DFT results

DFT-r2SCAN predicts that NiCuGa (space group Amm2) has a cell volume V of 167.6 Å³ and a number of formula units Z of 4.
r²SCAN+SOC gives As2 Au1 Ge1 (space group C2/m, no. 12) a conventional cell volume of 160.8 Å³ and a number of formula units Z of 2.
DFT-HSE06 predicts that Co1 O4 Sb1 (space group I4_1md, no. 109) has a cell volume V of 242.2 Å³ and a number of atoms in the cell of 24.
DFT-r2SCAN predicts that Nb1 O6 Sn4 (space group P2_12_12, no. 18) has a cell volume of 909.9 Å³ and a number of atoms in the cell of 44.
GFN1-xTB (tight binding) gives WSeS (space group P-6m2) a volume of the unit cell of 214.9 Å³, a number of atoms in the cell of 12 and a volume per atom of 17.91 Å³.
r²SCAN+rVV10 gives Zn2SnTe4 (space group P-42m) a unit cell volume (Z = 1) of 220.3 Å³.
DFT-r2SCAN predicts that Pt2 Si3 (space group Pnma, no. 62) has a cell volume V (20 atoms) of 319.6 Å³.
DFT-r2SCAN gives Co4Zn (space group I4/m) a volume of the conventional unit cell (Z = 2) of 112.5 Å³ and a volume per atom of 11.25 Å³.
DFT-PBEsol gives K1 P2 Rb1 Zn2 (space group P-3m1, no. 164) a unit cell volume of 147.7 Å³ and a number of atoms in the cell of 6.
DFT-r2SCAN predicts that V20Si4C7As (space group Cmm2) has a volume of the unit cell of 703.4 Å³ and a number of formula units Z of 2.
DFT-r2SCAN predicts that Al7 Mg6 (space group R-3m, no. 166) has a unit-cell volume (hexagonal axes) of 743.7 Å³ and a number of atoms in the cell of 39.
HISS gives Rh3NiGa2 (space group Cmmm) a cell volume V of 157.2 Å³, a number of formula units Z of 2 and a volume per atom of 13.10 Å³.
DFT-PBEsol gives Cr1 Cu1 Ni2 (space group F222, no. 22) a unit cell volume (16 atoms) of 177.6 Å³.
DFT-r2SCAN predicts that Ga3 Hf3 Zr2 (space group P6_3/mcm, no. 193) has a volume of the conventional unit cell of 317.6 Å³ and a number of atoms in the cell of 16.
DFT-r2SCAN gives Pd2 V3 (space group I4/mmm, no. 139) a volume of the unit cell (Z = 2) of 140.7 Å³.
r²SCAN+rVV10 gives Ba2 Br1 In1 S3 (space group Ama2, no. 40) a cell volume (Z = 4) of 875.0 Å³ and a volume per atom of 31.25 Å³.